Computed values

With r2SCAN+rVV10, we obtain for Ba₂MnNi₂ in P-3m1 a density of 5.16 g/cm³, an energy above competing phases of 115 meV/atom, a cohesive energy of 3.57 eV/atom and a states at Fermi level of 0.58 per eV per atom.
With r2SCAN+rVV10 and r2SCAN, we obtain for Ag₃SbSe₂S₂ in C2 a mean electronic permittivity of 9.81.
Calculations on BaYAgTe₂S in Cmcm with r2SCAN+rVV10 (remark: without LO-TO splitting) yield a highest zone-center phonon frequency of 239 cm-1.
Calculations on W₂VSe₄Te₂ in P3m1 with rVV10 yield a computed band gap of 0.00 eV.
With r2SCAN, we obtain for Cu3Au-type TaIr₃ a states at Fermi level with spin-orbit coupling of 0.29 per eV per atom and a cohesive energy with spin-orbit coupling of 7.42 eV/atom.
Calculations on Al₂Te₂O₇ in C2/c with r2SCAN yield a formation energy of -2.00 eV/atom.
When CuSO4 (chalcocyanite, Pnma) is measured, the formation enthalpy is -184.36 kcal/mol. Calculations on CuSO₄ (copper sulfate) in I-4 with revTPSS (remark: doubtful: it includes the strain energy of another functional's geometry) yield a formation energy of -0.97 eV/atom.
With r2SCAN, we obtain for SrMgIrGe₂ in I-4m2 a colour CIELAB (L*) of 71, a colour CIELAB (a*) of -3, a colour CIELAB (b*) of -3 and a colour CIELAB (C*) of 4.
Calculations on Cd₂GeSiP₄ in I-4 (temperature: 300) with Boltzmann equation in PET-MAD, on a structure that the potential relaxed and DFT didn't yield a mean lattice thermal conductivity at 300 K by the Boltzmann equation in a learned potential of 11.28 W/(m K), a lattice thermal conductivity in its best direction at 300 K by the Boltzmann equation in a learned potential of 11.31 W/(m K), a lattice thermal conductivity in its worst direction at 300 K by the Boltzmann equation in a learned potential of 11.27 W/(m K), a ratio of the best direction's lattice thermal conductivity to the worst's at 300 K by the Boltzmann equation in a learned potential of 1.00, a mean lattice thermal conductivity with one isotope of each element at 300 K by the Boltzmann equation in a learned potential of 11.54 W/(m K) and a mean width of the phonons, as a share of their frequency, at 300 K by the Boltzmann equation in a learned potential of 1.00 %.
With PET-MAD-S 1.6 (machine-learned potential), we obtain for Sr₂Tl₃GaP₄ in Cm a transverse speed of sound in a polycrystal of 2.297 km/s and an elastic Debye temperature of 254.3 K.
Calculations on C₃H₇Br₂NO₂Pb in P2₁/c with r2SCAN+rVV10 yield an energy above hull of 86 meV/atom, a cohesive energy of 4.14 eV/atom, a density of 3.77 g/cm³ and a formation energy with spin-orbit coupling of -0.619 eV/atom.
Calculations on AgZnGaS3 in Cc (temperature: 300, bands: hse06, carriers: holes, doping: 19) with AMSET without the carriers' screening of phonons (r2SCAN's bands fitted to HSE06's, with spin-orbit coupling) yield a Seebeck coefficient with 10¹⁹ holes per cm³ at 300 K by AMSET of 340 μV/K, a peak power factor with holes at 300 K by AMSET of 3.12 μW/(cm K²), a peak power factor with holes at 300 K by AMSET along the best axis of 5.9 μW/(cm K²), a ratio of the best axis's peak power factor with holes at 300 K by AMSET to the worst axis's at that doping of 4.8 and a peak figure of merit with holes at 300 K for an assumed lattice of 0.09.